At the r2SCAN shifted to the HSE06 gap level, monoclinic Ba₅Bi₅O₁₃ (C2) shows a static refractive index n(0) of 2.46, an ε∞ of 6.07, a 589 nm refractive index of 2.52, a long-wavelength birefringence of 0.115, a Δn at 589 nm of 0.271 and a photon energy hν at the 1 per micron onset of direct absorption of 1.01 eV.